At the DFT-r2SCAN level, MgPt4 intermetallic (I4/m) shows a net spin magnetisation including spin-orbit coupling of 0.00 μB per formula unit.